Simulation summary

cubic Ni2AuSn in Fm-3m, cubic; PBEsol; incompressibility 174 GPa
rhombohedral Nb2Ni3Co in R-3m, rhombohedral; MACE-MPA-0 (machine-learned potential); incompressibility 220 GPa
rhombohedral ordered Sr0.5Ca0.5F2 in R-3m, rhombohedral, p-type carriers; HSE06 with spin–orbit coupling; thermopower S with 1e+18 carriers/cm³ at room temperature 760 μV/K; thermopower S with 1e+19 carriers/cm³ at room temperature 562 μV/K; thermopower S with 1e+20 carriers/cm³ at room temperature 364 μV/K; thermopower S with 1e+21 carriers/cm³ at room temperature 175 μV/K
monoclinic CaCu2SiSe3Te in Cm, monoclinic, Cm order with 44% unlike pairs; r2SCAN (remark: doubtful); electron effective mass m* 0.25 m₀
LaFeGa6 in P4/mmm; r2SCAN; distance between nearest gallium atoms 2.42 Å; NN Fe–Ga separation 2.53 Å; NN La–Ga separation 3.29 Å
RuS2 in P42/mnm; HSE06; lowest optical phonon frequency at Γ (imaginary shown as negative) -44.84 cm-1
InAl3As4 in Cmmm; MACE-MPA-0 (machine-learned potential); V/N 19.7 A^3/atom
rhombohedral RbNdS2 in R-3m, rhombohedral; r2SCAN+rVV10; electron density-of-states effective mass 1.4 m₀; effective conduction band density of states (300 K) 4e+19 cm⁻³; splitting between the lowest and second-lowest conduction bands 2.50 eV; hole effective mass 0.93 m₀; density of states effective mass of holes 1.8 m₀; effective DOS Nv (T = 300 K) 6.2e+19 cm⁻³
Hf4Al5 in I4/mmm; r2SCAN; magnetic moment per atom 0.00 μB/atom
triclinic FePa(PO4)2 in P-1, triclinic; r2SCAN+U; energy above the convex hull 72 meV atom⁻¹; theoretical density 5.19 g/cm³; heat of formation with spin-orbit effects included -2.705 eV atom⁻¹
murchisite (Cr5S6); r2SCAN with spin–orbit coupling; spin part of the magnetisation 0.22 T; vs experimental value: saturation moment per atom = 0.05 μB (ordered NiAs type, maximum value, in ferrimagnetic state above 158 K)
hexagonal Gd3MnGaS7 in P63, hexagonal; r2SCAN; average Gd Bader charge 1.96 e; average Mn Bader charge 1.21 e; average Ga Bader charge 1.32 e; average S Bader charge -1.20 e